{"compound": "intermetallic Ta3Ag2Au", "space_group": "C2/m, No. 12", "method": "r²SCAN", "conventional cell volume [Å³]": 207.2, "number of formula units Z": 2, "volume per atom [Å³]": 17.27}
{"compound": "Rb2SrSe2O8", "space_group": "R-3m", "method": "MACE-MPA-0 (machine-learned potential)", "conventional cell volume (hexagonal axes) [Å³]": 673.2, "number of formula units Z": 3}
{"compound": "T2-MgAl2C2", "space_group": "P-3m1", "method": "r²SCAN", "conventional cell volume (Z = 1) [Å³]": 57.00}
{"compound": "intermetallic Hf2Sn", "space_group": "I4/mcm, No. 140", "method": "r²SCAN", "conventional cell volume (Z = 4) [Å³]": 263.8}